Simulation summary

formula  space group  functional  cell volume per atom [A^3/atom]
NbHgCs2Cl6  C2/m  r2SCAN+rVV10  37.7